Calculated properties

When Y2Ga2AlInN6 (space group P1) is calculated with LAK (remark: doubtful: it includes the strain energy of another functional's geometry), the energy of mixing from YGaAlN3 and YGaInN3 in the Cm structure is -8.000 meV/atom.